First-principles data

DFT-r2SCAN run on KSeO4 (P-1) finished: unit cell volume = 205.4 Å³, number of atoms in the cell = 12